* V2SiO4 (space group Fd-3m), start: r²SCAN: spin-polarised G0W0@r2SCAN (with PBEsol+U's spin-orbit coupling added) E_g (r²SCAN+G₀W₀+SOC) 2.38 eV, conduction band edge spin splitting (r2SCAN+G0W0 with SOC) 0.00 eV, r2SCAN+G0W0+SOC separation between the conduction band edge and the lowest unoccupied d state 0.00 eV